DFT results

vacancy-ordered double perovskite NbCs2Cl6 was studied in hybrid DFT (HSE06), where its calculated band gap equals 1.6 eV.
Within hybrid DFT (HSE06), C2H7AsO2 (No. 15) is found to have a calculated band gap of 6.5 eV.
Mg2Zn3SeS4 (I-4m2) was studied in DFT (r2SCAN), where its calculated band gap equals 3.0 eV.
Within r2SCAN+U+rVV10, Fe2OsBr8 (C2/m) is found to have a calculated band gap of 0.4 eV.
L12 TiCo3 (Pm-3m) (-2.4% biaxial strain in the (111) plane) was studied in DFT (PBEsol), where its calculated band gap equals 0.0 eV.
Al2InNAs2 (No. 119) (+1% (001) biaxial strain) was studied in hybrid DFT (HSE06), where its calculated band gap equals 0.5 eV.
Within DFT (LDA), WPtNi2 (I-4m2) is found to have a calculated band gap of 0.0 eV.
Rb2Mn2C12O12·2H2O (No. 14) was studied in hybrid DFT (HSE06), where its calculated band gap equals 3.4 eV.
Within hybrid DFT (HSE06), Al4NP2As (No. 115) (at the lattice parameters of Ga4NP2As) is found to have a calculated band gap of 1.6 eV.
CsBaP (Pnma) was studied in r2SCAN+rVV10, where its calculated band gap equals 1.5 eV.
CuLaO2 (No. 51) was studied in hybrid DFT (HSE06), where its calculated band gap equals 1.6 eV.
RbFr2At3 (No. 164) was studied in hybrid DFT (HSE06), where its calculated band gap equals 3.8 eV.
CrCo3Cs2F12 (No. 166) was studied in hybrid DFT (HSE06), where its calculated band gap equals 0.0 eV.
Sb4AlN3As2 (No. 8) was studied in hybrid DFT (HSE06), where its calculated band gap equals 0.0 eV.
A sheet of BiOI (+0.75% biaxial strain in its plane) was studied in WC, where its calculated band gap equals 1.4 eV.
Gd(C2O4)Cl·3H2O (No. 14) was studied in hybrid DFT (HSE06), where its calculated band gap equals 5.0 eV.
Mo3Se4S2 (No. 156) was studied in hybrid DFT (HSE06), where its calculated band gap equals 0.9 eV.
Cu3TeS4 (No. 31) was studied in hybrid DFT (HSE06), where its calculated band gap equals 0.0 eV.
AlGaS3 (No. 9) was studied in ωB97X, where its calculated band gap equals 8.1 eV.
Sn2Co4Fe3Mn5Si2 (No. 121) was studied in HSE03, where its calculated band gap equals 0.0 eV.
Within hybrid DFT (HSE06), indium(I) chloride (No. 63) is found to have a calculated band gap of 1.4 eV.
MnSiO4 (No. 109) was studied in hybrid DFT (HSE06), where its calculated band gap equals 2.5 eV.
Within hybrid DFT (HSE06), antimony(III) oxyfluoride (No. 11) is found to have a calculated band gap of 4.3 eV.
Be2MgN2 (No. 164) was studied in hybrid DFT (HSE06), where its calculated band gap equals 5.4 eV.
U2TlCs3Te6 (No. 12) was studied in hybrid DFT (HSE06), where its calculated band gap equals 1.4 eV.
Within r2SCAN+U, Ti7MnSr6Ba2O24 (No. 35) is found to have a calculated band gap of 2.1 eV.
Within DFT (r2SCAN), ordered CaTiSn0.5Si0.5O5 (No. 5) (+1.5% (010) biaxial strain) is found to have a calculated band gap of 3.1 eV.
ilmenite-type manganese metastannate was studied in GW (G₀W₀@r2SCAN), where its calculated band gap equals 2.5 eV.
Within hybrid DFT (HSE06), Co2YRbCl8 (No. 12) is found to have a calculated band gap of 4.4 eV.
CdH3SI3 (No. 6) was studied in hybrid DFT (HSE06), where its calculated band gap equals 3.1 eV.
When AlTh2 (I4/mcm) is measured, the band gap is 0 eV (C16 (Al2Cu type), a metal, no gap). AlTh2 (No. 140) was studied in r2SCAN+rVV10, where its calculated band gap equals 0.0 eV.
Within hybrid DFT (HSE06), In2SnS (I-42d) is found to have a calculated band gap of 0.2 eV.